* Na2NiAlO4 (space group P2/m, monoclinic): r2SCAN+U ΔEf -2.10 eV/atom
* Al3PSb2 (space group I-4m2, tetragonal): PBE ΔEf -0.28 eV/atom
* Al3PAsSb (space group Imm2): PET-OMAD-S (machine-learned potential) ΔEf -0.33 eV/atom
* Cs2NaCeI6 (space group Fm-3m, cubic): r2SCAN+U ΔEf -1.72 eV/atom